trigonal MnPaReO₆ in P-31c, no. 163; r²SCAN+U; unit cell volume (18 atoms) 230.2 Å³
trigonal CaAlSiH in P3m1, no. 156; r²SCAN+rVV10; unit cell volume (Z = 1) 69.07 Å³; volume per atom 17.27 Å³
monoclinic BaSnNb₂O₈ in C2/m, no. 12; r²SCAN; unit cell volume 415.4 Å³; number of formula units Z 2
orthorhombic Sr₂Ni₃AuZn₄ in Amm2, no. 38; AM05; unit cell volume (20 atoms) 361.0 Å³
ZrTa2 in Fd-3m; PET-OMat-S (machine-learned potential); unit cell volume (24 atoms) 487.4 Å³; volume per atom 20.31 Å³
tetragonal IrPt₅ in P4/mmm, no. 123; MACE-MPA-0 (machine-learned potential); unit cell volume (Z = 1) 92.72 Å³
orthorhombic InGaPAs in P222₁, no. 17; GGA-PBEsol; unit cell volume 191.6 Å³; number of atoms in the cell 8
monoclinic TiSnSe₄ in P2/m, no. 10; r²SCAN+rVV10; unit cell volume 148.0 Å³; number of atoms in the cell 6; volume per atom 24.66 Å³
MoSi2-type Au2Al in I4/mmm; EAM (force field); unit cell volume (Z = 2) 104.2 Å³; volume per atom 17.37 Å³
orthorhombic Pt₂NiGe₂ in Amm2, no. 38; r²SCAN; unit cell volume 302.4 Å³; number of formula units Z 4
tetragonal Pd₂GeSi in P4/mmm, no. 123; PET-MAD-S 1.6 (machine-learned potential); unit cell volume 60.71 Å³; number of formula units Z 1; volume per atom 15.18 Å³
Li2MgSiO4 in Imma; r²SCAN+U; unit cell volume (32 atoms) 337.6 Å³; volume per atom 10.55 Å³
trigonal La₂SbH₃ in P-3m1, no. 164; r²SCAN; unit cell volume 111.6 Å³; number of atoms in the cell 6; volume per atom 18.60 Å³
Mg3BeSTe3 in R3m; PET-OMat-S (machine-learned potential); unit cell volume (hexagonal axes, 24 atoms) 679.1 Å³
monoclinic YLuAl₂O₆ in P2₁/c, no. 14; r²SCAN; unit cell volume (Z = 2) 241.0 Å³; volume per atom 12.05 Å³
orthorhombic Sc₄P₃S in Cmmm, no. 65; r²SCAN; unit cell volume 296.3 Å³; number of atoms in the cell 16
cubic perovskite cesium calcium tribromide in Pm-3m, no. 221; SCAN; unit cell volume 185.2 Å³; number of atoms in the cell 5
trigonal HgZn₃S₂Te₂ in P3m1, no. 156; r²SCAN; unit cell volume 203.9 Å³; number of formula units Z 1
hexagonal InZr₃N₂ in P6₃/mmc, no. 194; r²SCAN; unit cell volume (Z = 2) 187.3 Å³; volume per atom 15.61 Å³
Ti6Co2Zn in Immm; r²SCAN; unit cell volume 554.0 Å³; number of atoms in the cell 36
D03 Mn₃Ga in Fm-3m, no. 225; GGA-PBEsol (remark: not the ground state); unit cell volume (Z = 4) 180.4 Å³
B20 PtAl; HISS; unit cell volume 114.6 Å³; number of formula units Z 4; volume per atom 14.32 Å³
orthorhombic HfZr₅ in Cmmm, no. 65; r²SCAN; unit cell volume 277.9 Å³; number of atoms in the cell 12; volume per atom 23.16 Å³
orthorhombic AgCd₂AlS₄ in Pmn2₁, no. 31; r²SCAN; unit cell volume (16 atoms) 373.0 Å³
Mn3CoGe4 in R3; r²SCAN; unit cell volume (hexagonal axes, 24 atoms) 324.2 Å³; volume per atom 13.51 Å³
orthorhombic CaNiGa₂ in Cmcm, no. 63; SevenNet-0 (machine-learned potential); unit cell volume 292.1 Å³; number of formula units Z 4
Fe2PtPd in I4/mmm; PET-OMat-S (machine-learned potential); unit cell volume (Z = 2) 104.4 Å³; volume per atom 13.05 Å³
BaNiCu2 in R-3m; r²SCAN; unit cell volume (hexagonal axes) 246.8 Å³; number of atoms in the cell 12; volume per atom 20.57 Å³
cubic NbV₂ in Fd-3m, no. 227; r²SCAN+rVV10; unit cell volume (24 atoms) 359.8 Å³; volume per atom 14.99 Å³
kyanite (Al₂SiO₅) in P-1, no. 2; PET-OMat-S+D3(BJ) (machine-learned potential); unit cell volume (Z = 4) 296.9 Å³; volume per atom 9.279 Å³
IrAs3 in Im-3; RPBE; unit cell volume (Z = 8) 643.2 Å³; volume per atom 20.10 Å³
tetragonal CsLa₄Ni₉ZnGe₁₀ in I-4m2, no. 119; r²SCAN; unit cell volume 942.5 Å³; number of formula units Z 2